Simulation summary

According to r2SCAN+rVV10, CaInTe₂ (space group P4/mmm, No. 123) has an In quadrupolar coupling constant C_Q (absolute value) of 36.3 MHz and a highest In NQR frequency of 6.04 MHz.
At the r2SCAN level, LiBa2Al(CN2)4 (space group P212121) shows an Al quadrupolar coupling constant C_Q (absolute value) of 2.81 MHz and a highest Al NQR frequency of 0.768 MHz.
According to r2SCAN, Ba₂Zn₃Ga₂ (space group C2/m, No. 12) has a Ga quadrupolar coupling constant C_Q (absolute value) of 15.2 MHz and a highest Ga NQR frequency of 7.61 MHz.
According to r2SCAN, Au₈Zn₂Al (space group C2/m, No. 12) has an Al quadrupolar coupling constant C_Q (absolute value) of 7.65 MHz and a highest Al NQR frequency of 2.08 MHz.
According to r2SCAN+U, orthorhombic chromium vanadate (space group Cmcm, No. 63) has a V quadrupolar coupling constant C_Q (absolute value) of 2.46 MHz and a highest V NQR frequency of 0.526 MHz.
At the r2SCAN level, BaSrYSbO₆ (space group F-43m, No. 216) shows an O quadrupolar coupling constant C_Q (absolute value) of 3.65 MHz and a highest O NQR frequency of 1.08 MHz.
According to r2SCAN, BaCaPdAu (space group R3m, No. 160) has a Ca quadrupolar coupling constant C_Q (absolute value) of 4.69 MHz and a highest Ca NQR frequency of 1.00 MHz.
According to r2SCAN, SrIrGeSi₂ (space group I4mm, No. 107) has a Ge quadrupolar coupling constant C_Q (absolute value) of 39.6 MHz, a highest Ge NQR frequency of 6.60 MHz, a main component V_zz of the EFG tensor at Si of 6.53 ×10²¹ V/m² and a η of the EFG at Si of 0.10.
According to r2SCAN, V₄GaGeN₂ (space group P-6m2, No. 187) has a Ge quadrupolar coupling constant C_Q (absolute value) of 90.0 MHz, a highest Ge NQR frequency of 15.0 MHz, a main component V_zz of the EFG tensor at N of 0.14 ×10²¹ V/m², a η of the EFG at N of 0.00, a N quadrupolar coupling constant C_Q (absolute value) of 0.067 MHz and a highest N NQR frequency of 0.050 MHz.
At the r2SCAN level, V₂Pd₈As (space group Immm, No. 71) shows an As quadrupolar coupling constant C_Q (absolute value) of 74.4 MHz and a highest As NQR frequency of 40.1 MHz.
At the r2SCAN level, TiCoNi (space group P-3m1, No. 164) shows a Co quadrupolar coupling constant C_Q (absolute value) of 68.5 MHz and a highest Co NQR frequency of 14.7 MHz.
At the r2SCAN level, Rb₂KGa₃F₁₂ (space group R-3m, No. 166) shows a K quadrupolar coupling constant C_Q (absolute value) of 3.41 MHz, a highest K NQR frequency of 1.70 MHz, a main component V_zz of the EFG tensor at Ga of -9.98 ×10²¹ V/m², a η of the EFG at Ga of 0.04, a Ga quadrupolar coupling constant C_Q (absolute value) of 41.3 MHz and a highest Ga NQR frequency of 20.6 MHz.
At the r2SCAN level, Hg₃(AsO₄)Cl (space group P2₁3, No. 198) shows a Cl quadrupolar coupling constant C_Q (absolute value) of 4.38 MHz and a highest Cl NQR frequency of 2.19 MHz.
According to r2SCAN, EuZnH₄ (space group Pnma, No. 62) has a Zn quadrupolar coupling constant C_Q (absolute value) of 9.33 MHz and a highest Zn NQR frequency of 2.78 MHz.
At the r2SCAN level, LiAc₃B₂O₈ (space group P-3m1, No. 164) shows a B quadrupolar coupling constant C_Q (absolute value) of 0.484 MHz and a highest B NQR frequency of 0.242 MHz.
At the r2SCAN+U level, RbCeZn₂Br₈ (space group R-3, No. 148) shows a Zn quadrupolar coupling constant C_Q (absolute value) of 12.7 MHz and a highest Zn NQR frequency of 3.82 MHz.
At the r2SCAN level, TaIr₃Ga₂ (space group P4/mmm, No. 123) shows a Ga quadrupolar coupling constant C_Q (absolute value) of 4.61 MHz and a highest Ga NQR frequency of 2.31 MHz.
According to r2SCAN, Zr2Ni2SnSb (space group I-42d) has a Ni quadrupolar coupling constant C_Q (absolute value) of 4.69 MHz, a highest Ni NQR frequency of 2.69 MHz, a main component V_zz of the EFG tensor at Sn of -0.89 ×10²¹ V/m², a η of the EFG at Sn of 0.00, a main component V_zz of the EFG tensor at Sb of 1.30 ×10²¹ V/m² and a η of the EFG at Sb of 0.00.
At the r2SCAN level, Sr₂ZnHfS₅ (space group Cmc2₁, No. 36) shows a Hf quadrupolar coupling constant C_Q (absolute value) of 1183 MHz and a highest Hf NQR frequency of 247 MHz.
According to r2SCAN, EuYbH2Br2 (space group P4mm) has a H quadrupolar coupling constant C_Q (absolute value) of 0.0016 MHz and a highest H NQR frequency of 0.0015 MHz.
At the r2SCAN+rVV10 level, Cs₃Bi₃PaSe₈ (space group R-3m, No. 166) shows a Bi quadrupolar coupling constant C_Q (absolute value) of 79.9 MHz and a highest Bi NQR frequency of 13.1 MHz.
At the r2SCAN+rVV10 level, BaSbTe₂F (space group P4/nmm, No. 129) shows a Sb quadrupolar coupling constant C_Q (absolute value) of 121 MHz, a highest Sb NQR frequency of 36.2 MHz, a main component V_zz of the EFG tensor at F of 0.39 ×10²¹ V/m² and a η of the EFG at F of 0.00.
At the r2SCAN level, AcZnIO₆ (space group P312, No. 149) shows an O quadrupolar coupling constant C_Q (absolute value) of 8.50 MHz and a highest O NQR frequency of 2.52 MHz.
According to r2SCAN+U, CoMnP₄O₁₂ (space group C2/c, No. 15) has a Mn quadrupolar coupling constant C_Q (absolute value) of 12.9 MHz and a highest Mn NQR frequency of 3.58 MHz.